Calculated properties

Compound, Space group, Method, Result
AgCu2Al4, #139, MACE-MPA-0 (machine-learned potential), lowest Γ-point phonon frequency excluding acoustic modes (imaginary reported as negative) -80.18 cm⁻¹
NiIn2, #70, r2SCAN, L* (CIELAB colour) 78; a* 0.00; color parameter b* -6; CIELAB chroma C* 6